DFT results

[r²SCAN] HgMoO4 [C2/c]: hole mass (at 19° from [101]) = 0.86 m_e, hole mass (along b) = 2.8 m_e, hole mass (at 24° from [10−1]) = 3.1 m_e